{"formula": "Sc2InAlO6", "sg": "R3", "xc": "SevenNet-l3i5 (machine-learned potential)", "unit cell volume (hexagonal axes) [Å³]": 340.3, "number of formula units Z": 3}